Computed values

crystal & symmetry & theory & result \\
\hline
SiS$_{2}$ & Pna2$_{1}$ & PBEsol & cell volume V (Z = 4) 257.5 Å³; volume per atom 21.46 Å³ \\
KNa$_{2}$CuO$_{2}$ & I4/mmm & r2SCAN+rVV10 & cell volume V 191.3 Å³; number of atoms in the cell 12; volume per atom 15.94 Å³ \\
BaPbTiSnO$_{6}$ & Pm & MACE-MPA-0 (machine-learned potential) & cell volume V (Z = 1) 138.7 Å³ \\
ScOs$_{2}$ & P6$_{3}$/mmc & rev-vdW-DF2 & cell volume V (Z = 4) 198.4 Å³ \\
ZnInPTe & R3m & MACE-MPA-0+D3(BJ) (machine-learned potential) & cell volume V (hexagonal axes, 12 atoms) 323.8 Å³ \\
Zr$_{7}$O$_{11}$N$_{2}$ & P1 & HSE06 & cell volume V (Z = 2) 464.8 Å³; volume per atom 11.62 Å³ \\
LaPd & Cmcm & r2SCAN & cell volume V (8 atoms) 205.1 Å³ \\
LaMgRh & Pnma & r2SCAN & cell volume V 541.9 Å³; number of atoms in the cell 24 \\
Sr$_{2}$ZnS$_{3}$ & Pnma & PET-MAD-S 1.6+D3(BJ) (machine-learned potential) & cell volume V 556.1 Å³; number of formula units Z 4; volume per atom 23.17 Å³ \\
HgZn$_{3}$S$_{4}$ & R3m & r2SCAN+rVV10 & cell volume V (hexagonal axes) 498.2 Å³; number of formula units Z 3 \\
Y5Rh2Te2 & Cmce & r2SCAN+rVV10 & cell volume V 928.4 Å³; number of atoms in the cell 36; volume per atom 25.79 Å³ \\
AgCu$_{2}$Al & F$\bar{4}$3m & PET-MAD-S 1.6 (machine-learned potential) & cell volume V (Z = 4) 217.3 Å³ \\
Pb$_{7}$C$_{3}$Ge$_{4}$ & R3m & vdW-DF-C09 & cell volume V (hexagonal axes, Z = 3) 1114 Å³ \\
A-type Sc$_{2}$O$_{3}$ & - & PBEsol & cell volume V 54.04 Å³; number of formula units Z 1 \\
PdNi & P$\bar{3}$m1 & PBEsol & cell volume V (4 atoms) 50.93 Å³; volume per atom 12.73 Å³ \\
Ag$_{2}$CdSnSe$_{3}$S & Pc & r2SCAN+rVV10 & cell volume V (16 atoms) 426.7 Å³; volume per atom 26.67 Å³ \\